barium vanadium sulfide (BaVS3) in Cmc21, no. 36
functional: r2SCAN
computed bandgap: 0.7 eV

TlNp2Br6 in C2/m, no. 12
functional: r²SCAN+rVV10
computed bandgap: 0.4 eV

NbS2 in P63/mmc, started as P63/mmc
functional: PBEsol+DMFT
computed bandgap: 0.0 eV
measured: NbS2 (2H, P63/mmc): band gap = 0 eV (a metal, no gap)

Zn2GeSiAs4 in I-4, no. 82
functional: HSE06
computed bandgap: 1.4 eV

BaCo(SeO4)2 in R-3, no. 148
functional: GW (G0W0@r²SCAN)
computed bandgap: 4.0 eV

orthorhombic copper germanium selenide in Imm2, no. 44, +1% biaxial strain in the (010) plane, other dimensions held
functional: HSE12s
remark: doubtful
computed bandgap: 0.3 eV
measured: unstrained Cu2GeSe3 (Imm2): band gap = 0.8 eV (thermal gap)

C16H48Ge4Ga2P2 in P-1, no. 2
functional: HSE06+D3
computed bandgap: 5.1 eV

Na6WP4 in P63mc, no. 186
functional: r2SCAN
computed bandgap: 1.5 eV

Zn5NiO6 in C2/m, no. 12
functional: M08-HX
computed bandgap: 6.8 eV

Sr3TiTaO7 in Imm2, no. 44
functional: r²SCAN+U
computed bandgap: 0.0 eV

Na4KH5 in R-3m
functional: HSE06
computed bandgap: 4.5 eV

C9H9NO3S in P-1, no. 2
functional: HSE06
computed bandgap: 3.4 eV